Computed values

CaCuFeP$_{2}$ (space group I$\bar{4}$m2); PBEsol+DMFT (remark: not the ground state); calculated bandgap 0.00 eV
Ba2MgP2 (space group Cmc21); DFT-r2SCAN; electron band mass 0.47 m_e
CaCu$_{4}$Au$_{8}$ (space group I4/mmm); DFT-r2SCAN; CIELAB lightness L* 83; CIE a* 5; CIELAB b* (+ yellow, − blue) 10; chroma C* 11
Mg$_{7}$Bi$_{2}$ (space group P$\bar{3}$1m); HLE17 (remark: doubtful); DOS near E$_{F}$ (about ±0.2 eV) 0.451 states/eV per atom
Rh$_{2}$CuGe (space group Fm$\bar{3}$m), $\mathrm{Vac_{Ge}}$[0], 32-atom cell; DFT-PBEsol; DOS near E$_{F}$ (about ±0.4 eV) 0.823 states/eV per atom
YCuTe2 (space group P3m1), interstitial Cu, in the growth that favours it most; r2SCAN+rVV10 with HSE06 band edges; formation energy with the Fermi level at midgap 0.74 eV
Co4Ni5 (space group I4/mmm), double counting: fixed, bands: r2scan, kelvin: 600; r2SCAN+DMFT at 600 K with a fixed double counting; spectral weight on magnetic ions normalised to the total at the poorer edge of the DMFT energy gap, assigned 0 if there is no gap or a broad band sets it 0.00 %
cubic BAs(110)/monoclinic La$_{2}$SiO$_{5}$(010) heterostructure; r2SCAN+rVV10 with HSE06 band edges; ΔE$_{v}$ (film relative to the substrate) 2.41 eV; ΔE$_{c}$ (film relative to the substrate) -2.08 eV
Ba3RhO5 (space group P4/mbm); DFT-r2SCAN; average partial charge on barium by Bader partitioning 1.56 e; average partial charge on rhodium by Bader partitioning 1.27 e; average partial charge on oxygen by Bader partitioning -1.19 e
Ca$_{2}$FeGe$_{2}$ (space group C2/m); DFT-r2SCAN; DOS at E$_{F}$ 0.16 per eV per atom
MgIn$_{2}$S$_{4}$ (space group I$\bar{4}$2m); DFT-HSE06; calculated bandgap 2.79 eV
SrPb$_{3}$S$_{4}$ (space group Cmmm), $\mathrm{P_{S}}$ (next to 5 Pb and 1 Sr), 1 in 16; DFT-HSE06 (remark: doubtful: it includes the strain energy of another functional's geometry); energy of substitution 2.39 eV